Q: What does rVV10 give for Sc2O2Se (P-3m1) (-3% uniaxial strain along [0001])?
A: The energy relative to the unstrained cell is 7.464 meV/atom and the uniaxial stress, positive in tension is -5.346 GPa.

Task: estimate the AM05 result for stannite Cu2CdSnSe4 (I-42m) (+6.75% shear strain between [100] and [001]).
Answer: energy relative to the unstrained cell 9.958 meV/atom and shear stress 1.902 GPa

Q: What does MACE-MPA-0 (machine-learned potential) give for Si3GeSn2 (P3m1) (-0.75% biaxial strain in the (0001) plane)?
A: The energy relative to the unstrained cell is 1.062 meV/atom and the mean in-plane stress, positive in tension is -0.892 GPa.

Q: What does SCAN+rVV10 give for t-HfO2 (-1.2% biaxial strain in the (100) plane)?
A: The energy relative to the unstrained cell is 2.772 meV/atom and the mean in-plane stress, positive in tension is -4.059 GPa.

Task: estimate the SevenNet-l3i5 (machine-learned potential) result for HfSiO4 (I41/amd) (+1% uniaxial strain along [001]).
Answer: energy relative to the unstrained cell 1.207 meV/atom and uniaxial stress, positive in tension 3.513 GPa

Task: estimate the GFN1-xTB (tight binding) result for SiGe (P-3m1) (+1.5% biaxial strain in the (0001) plane, other dimensions held).
Answer: energy relative to the unstrained cell 5.797 meV/atom and mean in-plane stress, positive in tension 2.584 GPa

Q: What does DFT (r2SCAN) give for ferroelectric LiTaO3 (R3c) (+2% uniaxial strain along [1-100], other dimensions held)?
A: The energy relative to the unstrained cell is 2.777 meV/atom and the uniaxial stress, positive in tension is 4.612 GPa.

Q: What does rVV10+SOC give for RaMgPH (P3m1) (+1% biaxial strain in the (0001) plane, other dimensions held)?
A: The energy relative to the unstrained cell is 1.822 meV/atom and the mean in-plane stress, positive in tension is 1.231 GPa.

Q: What does DFT (LDA) give for CdI2-type GeI2 (P-3m1) (-0.75% biaxial strain in the (0001) plane)?
A: The energy relative to the unstrained cell is 0.710 meV/atom and the mean in-plane stress, positive in tension is -0.418 GPa.

Task: estimate the r2SCAN+D4 result for ordered Sr0.5Ca0.5Bi2O4 (Cm) (+2.4% biaxial strain in the (100) plane, other dimensions held).
Answer: energy relative to the unstrained cell 6.347 meV/atom and mean in-plane stress, positive in tension 2.292 GPa

Task: estimate the DFT-PBEsol result for an ultrathin sheet of GaB3N2P2 (-1% uniaxial strain in its plane, at right angles to a shortest lattice vector).
Answer: energy relative to the unstrained cell 1.297 meV/atom and uniaxial stress, positive in tension -1.987 N/m

Q: What does PET-MAD-S 1.6+D3(BJ) (machine-learned potential) give for scandium gallium aluminum nitride (ScGaAlN3) (I4mm) (+3% biaxial strain in the (110) plane)?
A: The energy relative to the unstrained cell is 21.22 meV/atom and the mean in-plane stress, positive in tension is 10.74 GPa.

Q: What does PET-OMAD-S (machine-learned potential) give for ordered Sc0.5In0.25Ga0.25N (R3m) (+1.6% uniaxial strain along [0001])?
A: The energy relative to the unstrained cell is 2.867 meV/atom and the uniaxial stress, positive in tension is 5.314 GPa.

Q: What does MACE-MPA-0 (machine-learned potential) give for intermetallic TiNi2Al (Fm-3m) (-0.8% biaxial strain in the (001) plane)?
A: The energy relative to the unstrained cell is 0.590 meV/atom and the mean in-plane stress, positive in tension is -0.904 GPa.

Task: estimate the MACE-MPA-0+D3(BJ) (machine-learned potential) result for Hf2TiS4Se2 (Cm) (+1% biaxial strain in the (001) plane).
Answer: energy relative to the unstrained cell 2.124 meV/atom and mean in-plane stress, positive in tension 1.558 GPa

Q: What does GFN1-xTB (tight binding) give for NiCu6 (C2/m) (+1.5% uniaxial strain along [010])?
A: The energy relative to the unstrained cell is 0.481 meV/atom and the uniaxial stress, positive in tension is 0.548 GPa.

Q: What does DFT (r2SCAN) give for Al7PSb6 (I-4m2) (+0.5% uniaxial strain along [100])?
A: The energy relative to the unstrained cell is 0.206 meV/atom and the uniaxial stress, positive in tension is 0.459 GPa.

Q: What does rVV10 give for TiS3 (Cmcm) (-0.75% biaxial strain in the (010) plane)?
A: The energy relative to the unstrained cell is 1.018 meV/atom and the mean in-plane stress, positive in tension is -1.142 GPa.

Q: What does DFT-PBEsol give for ordered Hf0.5Ti0.5SiO4 (C222) (-0.75% uniaxial strain along [010])?
A: The energy relative to the unstrained cell is 0.406 meV/atom and the uniaxial stress, positive in tension is -1.623 GPa.

Task: estimate the PET-OMat-S (machine-learned potential) result for intermetallic MnAg2 (C2/m) (+1% biaxial strain in the (010) plane).
Answer: energy relative to the unstrained cell 0.699 meV/atom and mean in-plane stress, positive in tension 0.661 GPa

Q: What does PET-OMat-S (machine-learned potential) give for chalcopyrite AgAlSe2 (I-42d) (+1.6% uniaxial strain along [110], other dimensions held)?
A: The energy relative to the unstrained cell is 1.610 meV/atom and the uniaxial stress, positive in tension is 1.283 GPa.

Q: What does rVV10 give for LiH4PCO3 (P21/c) (+2.4% uniaxial strain along [010])?
A: The energy relative to the unstrained cell is 0.678 meV/atom and the uniaxial stress, positive in tension is 0.887 GPa.

Task: estimate the DFT-PBEsol result for beryllium zinc telluride (BeZnTe2) (P-4m2) (+0.8% uniaxial strain along [110]).
Answer: energy relative to the unstrained cell 0.259 meV/atom and uniaxial stress, positive in tension 0.452 GPa

Q: What does CHGNet 0.3.0 (machine-learned potential) give for ordered Ca0.25Sr0.75S (P4/mmm) (+3% biaxial strain in the (100) plane, other dimensions held)?
A: The energy relative to the unstrained cell is 13.45 meV/atom and the mean in-plane stress, positive in tension is 2.505 GPa.